First-principles data

Task: estimate the PBE result for AlCuCs2Br6 [C2, No. 5].
Answer: total spin moment per formula unit 0.00 μB

Q: What does v2-sregTM give for MoAlCu4 [C2] (remark: another spin order may be lower)?
A: The total spin moment per formula unit is 0.7 μB.

Task: estimate the r2SCAN result for HfVN3 [P63/mmc].
Answer: total magnetic moment per formula unit 0.07 μB

Q: What does r2SCAN give for TiB12 [Fm-3m, No. 225]?
A: The total magnetic moment per formula unit is 0.00 μB.

Q: What does PBE give for Al2CoLi [P4/mmm, No. 123]?
A: The total magnetic moment is 0.00 μB per formula unit.

Task: estimate the LDA result for RbCd2Bi2 [Pnma].
Answer: magnetic moment 0.00 μB per formula unit

Q: What does r²SCAN+rVV10 give for CrLiSe2 [R3m, No. 160] (remark: another spin order may be lower)?
A: The net magnetic moment is 3.0 μB/formula unit.

Task: estimate the r2SCAN result for Sn4Pd2EuNa [Amm2, No. 38].
Answer: magnetic moment 7.00 μB per formula unit